[PBEsol, with HSE06's band energies] KSmTe2 in R-3m, no. 166, carriers: both: magnitude of the Seebeck coefficient at a hole concentration of 10¹⁸ cm⁻³ in that model = 470 μV K⁻¹, valence-band DOS mass m*_DOS based on HSE06 band energies = 0.97 m0, ambipolar mobility μ_a = 45 cm2/V·s